{"formula": "monoclinic RbNiO₂", "sg": "#12", "case": "double counting: following, kelvin: 600", "xc": "PBEsol+DMFT at 600 K, paramagnetic", "paramagnet's largest lasting local moment along one axis by DMFT [μB]": 1.0, "largest instantaneous local moment along one axis by DMFT [μB]": 1.38}
{"formula": "cubic potassium hexaiodotechnetate(IV) (K₂TcI₆)", "sg": "#225", "case": "double counting: following, kelvin: 600", "xc": "PBEsol+DMFT at 600 K with no U on the anions, paramagnetic", "paramagnet's largest lasting local moment along one axis by DMFT [μB]": 2.7, "largest instantaneous local moment along one axis by DMFT [μB]": 3.01}
{"formula": "Al3CrO6", "sg": "R3", "case": "double counting: following, kelvin: 600", "xc": "PBEsol+DMFT at 600 K, paramagnetic", "paramagnet's largest lasting local moment along one axis by DMFT [μB]": 2.9, "largest instantaneous local moment along one axis by DMFT [μB]": 3.08}
{"formula": "O'3-NaNiO2", "sg": "C2/m", "case": "double counting: following, kelvin: 600", "xc": "PBEsol+DMFT at 600 K, paramagnetic", "paramagnet's largest lasting local moment along one axis by DMFT [μB]": 1.0, "largest instantaneous local moment along one axis by DMFT [μB]": 1.35}